When SrCu2Zn4 intermetallic (#139) is calculated with DFT-r2SCAN, the unscreened plasma energy of free electrons is 5.30 eV, the lowest plasmon is 12.15 eV, the plasmonic quality −ε1/ε2 at 633 nm is 0.20, the sunlight absorbed by an opaque piece is 35 %, the daylight through a 10 nm film is 26 % and the width of hyperbolic range is 0.00 eV.
We ran DFT-r2SCAN on SrCo4Si6 (strontium cobalt silicide) (#121) and found that its unscreened plasma energy of free electrons is 2.49 eV, its least unscreened plasma energy over polarisations is 1.52 eV, its lowest plasmon is 18.81 eV, its sunlight absorbed by an opaque piece is 54 %, its daylight through a 10 nm film is 20 % and its width of hyperbolic range is 0.00 eV.
We ran r²SCAN+rVV10 on In2Te3 (indium telluride) (#164) and found that its unscreened plasma energy of free electrons is 2.74 eV, its least unscreened plasma energy over polarisations is 2.54 eV, its lowest plasmon is 14.68 eV, its sunlight absorbed by an opaque piece is 62 %, its daylight through a 10 nm film is 28 % and its width of hyperbolic range is 0.00 eV.
We ran DFT-r2SCAN on Y6GaAl2 intermetallic (#71) and found that its unscreened plasma energy of free electrons is 1.21 eV, its least unscreened plasma energy over polarisations is 1.13 eV, its lowest plasmon is 12.71 eV, its plasmonic quality −ε1/ε2 at 633 nm is 0.17, its sunlight absorbed by an opaque piece is 44 % and its daylight through a 10 nm film is 30 %.
When BaAu2Zn2 intermetallic (#139) is calculated with DFT-r2SCAN, the unscreened plasma energy of free electrons is 5.25 eV, the least unscreened plasma energy over polarisations is 4.21 eV, the lowest plasmon is 8.26 eV, the plasmonic quality −ε1/ε2 at 633 nm is 0.48, the sunlight absorbed by an opaque piece is 32 % and the daylight through a 10 nm film is 28 %.
When HfCu4Al8 intermetallic (#139) is calculated with DFT-r2SCAN, the unscreened plasma energy of free electrons is 4.23 eV, the least unscreened plasma energy over polarisations is 4.12 eV, the lowest plasmon is 16.54 eV, the plasmonic quality −ε1/ε2 at 633 nm is 0.24, the sunlight absorbed by an opaque piece is 32 % and the daylight through a 10 nm film is 15 %.
When NdNi4B (P6/mmm) is calculated with DFT-r2SCAN, the unscreened plasma energy of free electrons is 3.52 eV, the least unscreened plasma energy over polarisations is 2.69 eV, the lowest plasmon is 12.13 eV, the plasmonic quality −ε1/ε2 at 633 nm is 0.27, the sunlight absorbed by an opaque piece is 38 % and the daylight through a 10 nm film is 21 %.
When La2Pd3AuGa4 (P-4m2) is calculated with DFT-r2SCAN, the unscreened plasma energy of free electrons is 4.50 eV, the least unscreened plasma energy over polarisations is 3.29 eV, the lowest plasmon is 12.33 eV, the plasmonic quality −ε1/ε2 at 633 nm is 0.58, the sunlight absorbed by an opaque piece is 34 % and the daylight through a 10 nm film is 36 %.
We ran r²SCAN+rVV10 on AsP (#166) and found that its unscreened plasma energy of free electrons is 2.22 eV, its least unscreened plasma energy over polarisations is 1.47 eV, its sunlight absorbed by an opaque piece is 52 %, its daylight through a 10 nm film is 19 %, its width of hyperbolic range is 0.00 eV and its mean interband ε2 from 800 to 2500 nm is 16.
We ran DFT-r2SCAN on Zr4Ru7As6 (zirconium ruthenium arsenide) (#229) and found that its unscreened plasma energy of free electrons is 2.02 eV, its lowest plasmon is 21.40 eV, its sunlight absorbed by an opaque piece is 48 %, its daylight through a 10 nm film is 18 % and its mean interband ε2 from 800 to 2500 nm is 22.
When Zr3O (zirconium oxide) (#182) is calculated with DFT-r2SCAN, the unscreened plasma energy of free electrons is 2.44 eV, the least unscreened plasma energy over polarisations is 1.86 eV, the lowest plasmon is 8.87 eV, the sunlight absorbed by an opaque piece is 45 %, the daylight through a 10 nm film is 20 % and the width of hyperbolic range is 0.00 eV.
When ScVRu2 intermetallic (#123) is calculated with DFT-r2SCAN, the unscreened plasma energy of free electrons is 4.83 eV, the least unscreened plasma energy over polarisations is 4.61 eV, the lowest plasmon is 11.06 eV, the sunlight absorbed by an opaque piece is 38 %, the daylight through a 10 nm film is 9 % and the width of hyperbolic range is 0.00 eV.
When Pd8SnTe2 (palladium tin telluride) (#12) is calculated with DFT-r2SCAN, the unscreened plasma energy of free electrons is 3.69 eV, the least unscreened plasma energy over polarisations is 2.91 eV, the lowest plasmon is 13.35 eV, the plasmonic quality −ε1/ε2 at 633 nm is 0.44, the sunlight absorbed by an opaque piece is 37 % and the daylight through a 10 nm film is 27 %.
When Ba2Ca3Al5Si5 (barium calcium aluminum silicide) (#187) is calculated with DFT-r2SCAN, the unscreened plasma energy of free electrons is 3.31 eV, the least unscreened plasma energy over polarisations is 1.80 eV, the lowest plasmon is 12.23 eV, the sunlight absorbed by an opaque piece is 57 %, the daylight through a 10 nm film is 39 % and the width of hyperbolic range is 0.00 eV.
When La2CuN (Cmcm) is calculated with DFT-r2SCAN, the unscreened plasma energy of free electrons is 3.63 eV, the least unscreened plasma energy over polarisations is 1.79 eV, the lowest plasmon is 11.70 eV, the sunlight absorbed by an opaque piece is 52 %, the daylight through a 10 nm film is 39 % and the width of hyperbolic range is 0.00 eV.
We ran DFT-r2SCAN on CaAuZn3 (Cmcm) and found that its unscreened plasma energy of free electrons is 6.00 eV, its least unscreened plasma energy over polarisations is 5.61 eV, its lowest plasmon is 10.85 eV, its plasmonic quality −ε1/ε2 at 633 nm is 1.4, its sunlight absorbed by an opaque piece is 21 % and its daylight through a 10 nm film is 31 %.